1. Ge₂Sb₂Te₄Se in P3m1, No. 156: r2SCAN+D4 net moment per formula unit 0.00 μB
2. silver titanium tin oxide (Ag₂TiSnO₆) in P-1, No. 2: r2SCAN+rVV10 magnetic moment 0.00 μB per formula unit
3. CuGeTe2 in I-42d: DFT (r2SCAN) total spin moment per formula unit 0.00 μB
4. FeIn2O4 in Fd-3m: DFT (LDA) (remark: another spin order may be lower) net moment per formula unit 4.10 μB
5. Fe3GaTl2 in P4/mmm: DFT (LDA) (remark: doubtful; another spin order may be lower) magnetic moment 5.96 μB per formula unit
6. barium iron ruthenium oxide (Ba₃FeRu₂O₉) in P6₃/mmc, No. 194: DFT (r2SCAN) total magnetic moment 0.00 μB/formula unit
7. Cs₂TlAsI₆ in C2/m, No. 12: r2SCAN+rVV10 total spin moment per formula unit 0.00 μB
8. Ba₂NBr in R-3m, No. 166: hybrid DFT (HSE06) total magnetic moment per formula unit 0.00 μB
9. GeBr₂ in Pnma, No. 62: DFT (r2SCAN) net magnetic moment 0.00 μB per formula unit
10. rubidium gallium telluride (RbGaTe₂) in I4/mcm, No. 140: r2SCAN+rVV10 magnetic moment 0.00 μB/formula unit
11. cesium europium magnesium telluride (Cs₂EuMg₂Te₄) in Ima2, No. 46: DFT-PBE net magnetic moment 7.00 μB/formula unit
12. tungsten rhenium boride (W₂Re₄B₃) in Ibam, No. 72: DFT (r2SCAN) total moment μ_tot 0.00 μB per formula unit